{"compound": "Ca5P3F", "space_group": "P63/mcm", "method": "r²SCAN", "ΔEf [eV per atom]": -1.83}
{"compound": "MnPdPt", "space_group": "Pm", "method": "r²SCAN", "ΔEf [eV per atom]": -0.51}